Computed values

SrCa2Pd2Pt7 (R-3m) / r2SCAN / strontium 4d density of states at the Fermi energy per eV per strontium atom: 0.15 / calcium 3d density of states at the Fermi energy per eV per calcium atom: 0.085 / palladium 4d density of states at the Fermi energy per eV per palladium atom: 0.39 / platinum 5d density of states at the Fermi energy per eV per platinum atom: 0.53
F (R-3m), at 3 GPa / BLYP+D3 / lowest q = 0 optical phonon frequency ν_opt (minus sign if imaginary): 96.00 cm⁻¹
AlWO4 (C2/m) / HSE06 / theoretical E_gap: 2.34 eV
Zn2SiO4 (I-42m) / PBEsol / bulk modulus B0: 107 GPa
Na2AgSnCl6 (R3) / r2SCAN+rVV10 / principal component of the electric field gradient at the silver site: -0.38 ×10²¹ V/m² / η of the EFG at Ag: 0.00 / principal component of the electric field gradient at the tin site: -0.20 ×10²¹ V/m² / η of the EFG at Sn: 0.00
SbO2H5F6 (P-1) / r2SCAN+rVV10 / principal component of the electric field gradient at the antimony site: 2.06 ×10²¹ V/m² / η of the EFG at Sb: 0.55 / absolute value of the nuclear quadrupole coupling constant of antimony: 27.0 MHz / Sb NQR frequency ν_NQR (highest line): 7.70 MHz
CaCo2Ga2B (P4/mmm) / r2SCAN / absolute value of the nuclear quadrupole coupling constant of cobalt: 39.5 MHz / Co NQR frequency ν_NQR (highest line): 8.31 MHz / principal component of the electric field gradient at the gallium site: -1.90 ×10²¹ V/m² / η of the EFG at Ga: 0.00 / absolute value of the nuclear quadrupole coupling constant of gallium: 7.87 MHz / Ga NQR frequency ν_NQR (highest line): 3.94 MHz
C16H14Cl2CuN4S2 (P2_1/c) / r2SCAN+rVV10 / Pugh's ratio B/G: 3.17 / longitudinal sound velocity: 3.51 km s⁻¹ / transverse sound velocity: 1.65 km s⁻¹ / Debye sound velocity vD: 1.86 km s⁻¹ / ΘD: 249 K / κph,min: 0.76 W/mK
double perovskite Sr2ScReO6 / r2SCAN / electron effective mass m*: 3.10 m₀
WPd2Au (R-3m) / r2SCAN / g(EF): 0.90 per eV per atom
monoclinic LaTaO4, La_Ta / r2SCAN with HSE06 band edges (remark: further charges may be stable) / ZPL energy for electron capture by the -1 charge state: 3.64 eV / relaxation energy E_rel (electron capture, initial charge -1): 1.57 eV / average phonon energy ⟨ħω⟩ for electron trapping at a defect of charge -1: 65 meV / lower limit on the Huang–Rhys factor for electron capture by a center of charge -1: 24.2 / classical ΔEb for nonradiative electron capture at charge -1: 0.68 eV / PL peak position for radiative electron capture by the -1 charge state: 2.07 eV
ordered Mg0.8Zn0.2O (Immm), -1% equibiaxial strain in (010) / AK13 / theoretical E_gap: 4.62 eV